First-principles data

* TlC6OF5 (#2): r2SCAN+rVV10 effective mass of holes at 19° to the b-axis 4.4 m_e, hole band mass in a direction inclined at 15° to [100] 7.6 m_e, hole effective mass at 11° from the normal to the ab plane 12 m_e
* CsMoO2(PO4) (#70): r2SCAN meta-GGA c-axis hole effective mass 11 m_e, mh* along a 20 m_e, m*h,b 46 m_e
* C11H10O2 (#4): r2SCAN+rVV10 m*h,b 3.1 m_e, hole band mass in a direction inclined at 2° to [100] 8.2 m_e, hole effective mass at 2° from the normal to the ab plane 32 m_e
* TbDyCu2O4 (#164): r2SCAN meta-GGA hole eff. mass (ab plane) 2.7 m_e, c-axis hole effective mass 7.6 m_e
* CeNCl (#166): r2SCAN+rVV10 hole eff. mass (ab plane) 1.0 m_e
* Cs2UCl4F2 (#2): r2SCAN+U hole band mass in a direction inclined at 7° to [100] 43 m_e
* BaSrCaWO6 (#8): r2SCAN meta-GGA m*h,b 2.9 m_e, mh* (10° from c) 3.1 m_e, valence-band hole effective mass at an angle of 10° to the reciprocal axis a* 7.5 m_e
* CsNp2Cl6 (#12): r2SCAN+rVV10 m*h,b 3.7 m_e, effective mass of holes at an angle of 9° to [10−1] 4.5 m_e, effective mass of holes at an angle of 7° to [101] 22 m_e
* C8H4Br6 (C2/c): r2SCAN+rVV10 valence-band hole effective mass at an angle of 11° to the reciprocal axis a* 2.5 m_e, mh* (11° from c) 4.6 m_e, m*h,b 6.8 m_e
* CsB7O10(OH)2 (#15): r2SCAN meta-GGA hole effective mass at 14° from the normal to the ab plane 8.3 m_e, m*h,b 14 m_e, hole band mass in a direction inclined at 14° to [100] 24 m_e
* RaSr2CoO5 (#140): r2SCAN+U hole eff. mass (ab plane) 30 m_e, c-axis hole effective mass 0.39 m_e
* Rb3CoCl5 (#140): r2SCAN+U+rVV10 hole eff. mass (ab plane) 5.6 m_e, c-axis hole effective mass 18 m_e